Calculated properties

DFT-LDA predicts that BaAg2SiTe4 in I222 has a computed band gap of 0.00 eV.
HSE06 hybrid DFT gives Sc4Zn3CdSn4 in Imm2 a computed band gap of 0.00 eV.
r2SCAN meta-GGA gives Ba3Au2Zn2P4 in P-3m1 (P = 6 GPa) a computed band gap of 0.00 eV.
HSE06 hybrid DFT predicts that MgCrSi2O6 in C2/c has a computed band gap of 3.16 eV.